| formula | space group | functional | result |
|---|---|---|---|
| Mg2Ag2In | P4/mbm | r²SCAN | unit-cell volume 197.7 Å³; number of atoms in the cell 10; volume per atom 19.77 Å³ |
| Ir<sub>3</sub>O<sub>5</sub> | No. 51 | r²SCAN | unit-cell volume 893.6 Å³; number of atoms in the cell 80 |
| MoPN<sub>3</sub> | No. 38 | GGA-PBEsol | cell volume V (10 atoms) 132.2 Å³; volume per atom 13.22 Å³ |
| HgZn<sub>3</sub>Se<sub>2</sub>Te<sub>2</sub> | No. 160 | Stillinger-Weber (force field) | volume of the conventional unit cell (hexagonal axes) 638.8 Å³; number of formula units Z 3 |
| HfRuSi | No. 189 | GGA-PBE | conventional cell volume 141.8 Å³; number of atoms in the cell 9; volume per atom 15.76 Å³ |
| Nowotny–Juza LiZnN | - | GGA-PBEsol | conventional cell volume 114.1 Å³; number of atoms in the cell 12 |
| spinel CoCr2O4 | Fd-3m | r²SCAN+rVV10 | cell volume V (56 atoms) 570.1 Å³ |
| MgZrNi | No. 189 | HSE | volume of the unit cell (Z = 3) 154.7 Å³ |
| cubic perovskite CsCaCl3 | Pm-3m | DFT-LDA | volume of the conventional unit cell 144.4 Å³; number of formula units Z 1 |
| Nb<sub>2</sub>Mo<sub>2</sub>AgCu<sub>3</sub> | No. 99 | r²SCAN | conventional cell volume (8 atoms) 121.9 Å³ |
| Hf2PdH2 | I4/mmm | GGA-PBEsol | unit-cell volume (Z = 2) 121.9 Å³ |
| HfPd<sub>5</sub>Sb<sub>2</sub> | No. 139 | r²SCAN | cell volume V (Z = 2) 322.9 Å³ |
| TiFeIrZn | F-43m | DFT-LDA | volume of the conventional unit cell 202.7 Å³; number of atoms in the cell 16 |
| NaAgO | No. 216 | GGA-PBEsol | conventional cell volume (Z = 4) 174.9 Å³ |
| PtIBr | No. 14 | r²SCAN+D4 | volume of the unit cell 362.9 Å³; number of formula units Z 4 |
| Hg<sub>4</sub>S<sub>3</sub>Se | No. 156 | GGA-PBEsol | volume of the conventional unit cell 209.6 Å³; number of formula units Z 1 |